DFT results

HSE06 hybrid DFT gives Zr3ScP2 in I4mm a calculated VBM–CBM gap of 0.00 eV.